Calculated properties

[r2SCAN meta-GGA] MnLaSi2 (P2_1/m, #11): nearest neighbours (Mn–Si) = 2.40 Å, nearest neighbours (Si–Si) = 2.45 Å, nearest neighbours (La–Si) = 3.08 Å
[r2SCAN meta-GGA] PtRh2Mg8 (C2/m, #12): nearest neighbours (Mg–Rh) = 2.64 Å, nearest neighbours (Mg–Pt) = 2.73 Å
[r2SCAN+rVV10] Tl3HBr4 (Pmn21): nearest neighbours (H–Br) = 1.70 Å, nearest neighbours (Tl–Br) = 2.96 Å
[r2SCAN meta-GGA] Ca3N2 (calcium nitride) (C2/m, #12): nearest neighbours (Ca–N) = 2.32 Å
[r2SCAN meta-GGA] CuMgY4 (F-43m, #216): nearest neighbours (Y–Cu) = 2.85 Å, nearest neighbours (Mg–Mg) = 3.09 Å, nearest neighbours (Y–Mg) = 3.36 Å
[r2SCAN meta-GGA] Ni12FeCr3 (P4/mmm, #123): nearest neighbours (Fe–Ni) = 2.47 Å, nearest neighbours (Ni–Ni) = 2.47 Å, nearest neighbours (Cr–Ni) = 2.48 Å
[r2SCAN meta-GGA] Sc2MgSi2 (P4/mbm): nearest neighbours (Si–Si) = 2.34 Å, nearest neighbours (Mg–Si) = 2.74 Å, nearest neighbours (Sc–Si) = 2.78 Å
[r2SCAN+rVV10] PbRbAs (P6_3mc, #186): nearest neighbours (Pb–As) = 2.82 Å, nearest neighbours (Rb–As) = 3.36 Å
[r2SCAN meta-GGA] CdCaPH (P6_3mc, #186): nearest neighbours (Cd–H) = 1.86 Å, nearest neighbours (Ca–H) = 2.51 Å, nearest neighbours (Cd–P) = 2.57 Å
[r2SCAN+rVV10] OsRbH2Cl8 (P-1, #2): nearest neighbours (H–Cl) = 1.30 Å, nearest neighbours (Os–Cl) = 2.29 Å, nearest neighbours (Rb–Cl) = 3.47 Å
[r2SCAN meta-GGA] InPt6Pd2 (P4_2/mnm, #136): nearest neighbours (Pd–In) = 2.77 Å, nearest neighbours (Pt–Pt) = 2.78 Å
[r2SCAN+rVV10] AgAcSeS (R-3m, #166): nearest neighbours (Ag–Se) = 2.71 Å, nearest neighbours (Ac–S) = 2.87 Å